DFT results

cubic InCu₄Mn (F4̄3m) by HSE06 => cell volume V (Z = 4) 345.4 Å³, volume per atom 14.39 Å³
trigonal ZnPd₂Y₃ (P3̄m1) by r2SCAN => unit cell volume 261.7 Å³, number of atoms in the cell 12
Ag2IrBr4F2 (C2/m) by r2SCAN+rVV10 => cell volume V 393.3 Å³, number of formula units Z 2, volume per atom 21.85 Å³
bcc Mo by PBE => unit-cell volume 31.58 Å³, number of atoms in the cell 2
rhombohedral TaInF₆ (R3̄m) by LDA => volume of the conventional unit cell (hexagonal axes) 354.8 Å³, number of atoms in the cell 24
orthorhombic GaCd₂AgO₄ (Pmn2₁) by HISS => cell volume (16 atoms) 236.5 Å³, volume per atom 14.78 Å³
orthorhombic Mo₃WTa₂ (Amm2) by EAM (force field) => unit cell volume (12 atoms) 196.4 Å³
YH3 (P63/mmc) by r2SCAN+rVV10 => cell volume V 76.24 Å³, number of formula units Z 2
orthorhombic WMo₃Se₈ (Imm2) by PBE+D3(BJ) => cell volume V 474.5 Å³, number of formula units Z 2, volume per atom 19.77 Å³
zinc-blende GaN (F-43m) by HSE06 => unit cell volume (8 atoms) 90.96 Å³, volume per atom 11.37 Å³
rhombohedral AlGa₆P₃Sb₄ (R3m) by r2SCAN => volume of the unit cell (hexagonal axes, 42 atoms) 1056 Å³
anti-Ruddlesden-Popper Ba₄Sb₂O (I4/mmm) by SevenNet-l3i5 (machine-learned potential) => unit cell volume (14 atoms) 525.3 Å³, volume per atom 37.52 Å³
Mn4Ge (C2/m) by r2SCAN => cell volume (Z = 2) 151.2 Å³
triclinic Si₇AsH₇ (P1) by r2SCAN+rVV10 => cell volume 230.1 Å³, number of atoms in the cell 15
Nb2AlC MAX phase (P63/mmc) by PET-OMat-S (machine-learned potential) => cell volume V 118.6 Å³, number of atoms in the cell 8
triclinic Ti₂HfO₆ (P1̄) by r2SCAN+rVV10 => conventional cell volume (Z = 2) 219.1 Å³